We ran r²SCAN-L on Ag1 Al3 Ni1 Pt1 Zr3 [P-62m, No. 189] (remark: doubtful: it includes the strain energy of another functional's geometry) and found that its configurational energy (P-6 ordering taken as zero) is -0.564 meV/atom.